First-principles data

SrHfSn2O6 (F-43m)
functional: DFT (LDA)
unit-cell volume (Z = 4): 527.3 Å³

CaLa₂Co₂ intermetallic (#10)
functional: DFT-r2SCAN
unit-cell volume: 136.2 Å³
number of atoms in the cell: 5
volume per atom: 27.23 Å³

calcium scandium selenide CaSc₂Se₃ (#71)
functional: DFT-PBEsol
unit-cell volume: 253.4 Å³
number of formula units Z: 2

La2Cu4GeSb3 (P-4m2)
functional: DFT-HSE06
unit-cell volume (10 atoms): 210.8 Å³